Simulation summary

According to r2SCAN, Ti3Ni3Pt2 [No. 47] has a CIE L* of 81, a CIELAB a* (+ red, − green) of 2, a colour coordinate b* of 0.00 and a colour coordinate C* (CIELAB) of 2.
According to r2SCAN, YHf2N3 [No. 164] has a CIE L* of 94, a CIELAB a* (+ red, − green) of -10, a colour coordinate b* of 34 and a colour coordinate C* (CIELAB) of 35.